Hf2TiNi (space group P4mm) / GGA-PBEsol / resistivity times mean free path, ρλ (mean over directions) 11.17 10⁻¹⁶ Ω m² / resistivity times mean free path, ρλ (in the basal plane) 11.16 10⁻¹⁶ Ω m² / resistivity times mean free path, ρλ (along c) 11.20 10⁻¹⁶ Ω m² / Poisson's ratio (Hill average) 0.320 / longitudinal speed of sound in a polycrystal 4.276 km/s / transverse speed of sound in a polycrystal 2.198 km/s